Calculations on Mn$_3$Pd$_5$ in No. 65 with DFT (r2SCAN) yield a plasma frequency of 4.57 eV, a rms Fermi velocity of 6.51 ×10⁵ m/s, a resistivity times mean free path of 16.1 ×10⁻¹⁶ Ω m², a lowest plasma frequency of 4.35 eV, a highest plasma frequency of 4.70 eV and a resistivity times mean free path along best axis of 15.4 ×10⁻¹⁶ Ω m².
With r2SCAN+SOC, we obtain for conduction electrons in RbAsF$_6$ in No. 148 a Seebeck coefficient at 300 K (doping 1e+18 per cm³) of -477 μV/K, a Seebeck coefficient at 300 K (doping 1e+19 per cm³) of -282 μV/K, a Seebeck coefficient at 300 K (doping 1e+20 per cm³) of -112 μV/K and a Seebeck coefficient at 300 K (doping 1e+21 per cm³) of -28 μV/K.
With DFT (r2SCAN), we obtain for SrAuZn$_2$Si in No. 107 a resistivity times mean free path along worst axis of 16.8 ×10⁻¹⁶ Ω m².
With DFT (r2SCAN), we obtain for LuNi2B2C in I4/mmm a mean Bader charge (Lu) of 1.85 e, a mean Bader charge (Ni) of -0.14 e, a mean Bader charge (B) of 0.49 e and a mean Bader charge (C) of -2.56 e.
With DFT (r2SCAN), we obtain for PrCoSb$_2$ in No. 129 (remark: metallic, and in good metals electrons carry most of the heat) a bulk over shear modulus of 1.80, a longitudinal sound speed of 4.07 km/s, a transverse sound speed of 2.30 km/s, a mean sound speed of 2.56 km/s, a Debye temperature of 264 K and a minimum lattice thermal conductivity of 0.58 W/(m K).
Calculations on Ni$_{12}$AlGe$_3$ in No. 123 with r2SCAN+SOC yield a spin magnetisation of 0.11 T.
Calculations on a hydrogen interstitial in Ga$_4$TiO$_8$ in No. 12 with hybrid DFT (HSE06) (remark: further charges may be stable) yield a transition level above valence band (+1/0) of 3.63 eV and a transition level below conduction band (+1/0) of 0.63 eV.
Calculations on CsMoO$_3$(IO$_3$) in No. 33 with DFT (r2SCAN) yield a mean Bader basin volume (Cs) of 36.0 Å³, a mean Bader basin volume (Mo) of 9.2 Å³, a mean Bader basin volume (I) of 15.6 Å³ and a mean Bader basin volume (O) of 15.7 Å³.